Simulation summary

TiRuFeGe (F-43m) (-1.5% uniaxial strain along [001]) was studied in revTPSS, where its energy relative to the unstrained cell equals 4.585 meV/atom and its uniaxial stress, positive in tension equals -5.323 GPa.
BaZn2As2 (P-3m1) was studied in r2SCAN (remark: without LO-TO splitting), where its highest zone-center phonon frequency equals 187 cm-1.
Ca2ZnSb2 (Pnma) was studied in r2SCAN+rVV10, where its elastic constant (C44) equals 42.1 GPa, its elastic constant (C55) equals 17.9 GPa and its elastic constant (C66) equals 35.2 GPa.
Electrons in SrBi2B4O10 (P-1) was studied in r2SCAN+SOC (remark: The electrons are so heavy that they may hop rather than move in bands, which the calculation assumes), where its Seebeck coefficient at 300 K (doping 1e+18 per cm³) equals -686 μV/K, its Seebeck coefficient at 300 K (doping 1e+19 per cm³) equals -488 μV/K, its Seebeck coefficient at 300 K (doping 1e+20 per cm³) equals -289 μV/K and its Seebeck coefficient at 300 K (doping 1e+21 per cm³) equals -89 μV/K.
Within HSE06, Rh3Pd3Zn3InGa2 (Cmm2, orthorhombic) (P = 8 GPa) is found to have a lowest optical phonon at the zone centre (negative if imaginary) of 74.18 cm⁻¹.
Within HSE06, HgGe(PO4)2 (C2/m, monoclinic) is found to have a theoretical least direct gap of 4.69 eV, a density of 4.95 g/cm³ and an energy above competing phases of -11 meV/atom.
Zr4InC2Te (P-6m2, hexagonal) was studied in r2SCAN, where its states at the Fermi level per eV per atom of its element (Zr 4d) equals 0.29, its states at the Fermi level per eV per atom of its element (In 5s) equals 0.023, its states at the Fermi level per eV per atom of its element (In 5p) equals 0.12, its states at the Fermi level per eV per atom of its element (C 2p) equals 0.027, its states at the Fermi level per eV per atom of its element (Te 5s) equals 0.002 and its states at the Fermi level per eV per atom of its element (Te 5p) equals 0.076.
Within r2SCAN+rVV10, InGaAs2 (112) [zincblende (110)] on top of ZnSnP2 (110), coincidence cell 3 (remark: not checked against measurements) is found to have a valence offset (film less substrate) of 0.37 eV and a conduction offset (film less substrate) of -0.68 eV.
CrSnSeF2 (P4/mmm, tetragonal) was studied in r2SCAN, where its field gradient Vzz (Cr) equals -3.86 ×10²¹ V/m², its field gradient's asymmetry (Cr) equals 0.00, its quadrupole coupling size (Cr) equals 14.0 MHz, its highest NQR line (Cr) equals 6.99 MHz, its field gradient Vzz (Sn) equals 21.7 ×10²¹ V/m² and its field gradient's asymmetry (Sn) equals 0.00.
ZrMnAl (Amm2, orthorhombic) was studied in r2SCAN, where its magnetisation equals 0.26 T and its spin polarisation at Fermi level equals 1 %.
Within r2SCAN with HSE06 band edges, O_{Sb} in Sr3SbBO3 (P6_3/mmc, hexagonal) is found to have a transition level above valence band (+1/0) of 1.43 eV, a transition level below conduction band (+1/0) of 1.50 eV, a transition level above valence band (0/-1) of 2.29 eV and a transition level below conduction band (0/-1) of 0.63 eV.
BaCaPtO3 (C2/m, monoclinic) was studied in r2SCAN, where its energy above hull equals 59 meV/atom, its cohesive energy equals 5.29 eV/atom, its density equals 7.54 g/cm³ and its formation energy with spin-orbit coupling equals -2.233 eV/atom.
the (101) UPb surface (I4_1/amd, tetragonal) (Pb termination above U) was studied in r2SCAN, where its surface energy equals 0.92 J/m2.
Within r2SCAN, Ni2Pt6Ge (C2/m, monoclinic) is found to have an electrons per atom (filled shells, Ni 3d) of 8.7, a band centre from the Fermi level (filled shells, Ni 3d) of -2.11 eV, an electrons per atom (filled shells, Pt 5d) of 9.0, a band centre from the Fermi level (filled shells, Pt 5d) of -3.66 eV, an electrons per atom (filled shells, Ge 4s) of 1.4 and a band centre from the Fermi level (filled shells, Ge 4s) of -10.04 eV.
Within r2SCAN+rVV10, C20H22Mo2N2O8 (P-1, triclinic) is found to have a distance to the next valence band of 0.21 eV.
Within r2SCAN+rVV10, La3SbP2 (Immm) is found to have a wavelength (dip in reflectance) of 520 nm and a reflectance (dip in reflectance) of 32 %.